DFT results

RbMoS2 [C2/c] | r2SCAN+rVV10 | unit-cell volume 431.7 Å³ | number of atoms in the cell 16
GaAl3As4 [P-43m] | PET-OMat-S+D3(BJ) (machine-learned potential) | cell volume V 182.6 Å³ | number of formula units Z 1
SiCl3 [C2/m] | MACE-MPA-0+D3(BJ) (machine-learned potential) | unit-cell volume 512.2 Å³ | number of formula units Z 4
ordered Al0.75Ga0.25P0.25As0.5Sb0.25 [Cm] | PET-OMat-S (machine-learned potential) | conventional cell volume 390.8 Å³ | number of atoms in the cell 16
LiGaS2 [Cm] | HSE06 | volume of the unit cell (Z = 2) 142.4 Å³
Sr2ZnTeO6 [C2/m] | r²SCAN | volume of the unit cell 251.4 Å³ | number of formula units Z 2
RaGe4O9 [P321] | r²SCAN | conventional cell volume (42 atoms) 571.6 Å³
ordered Mg0.5Cd0.5Te0.75S0.25 [Cm] | r²SCAN | volume of the conventional unit cell 504.3 Å³ | number of atoms in the cell 16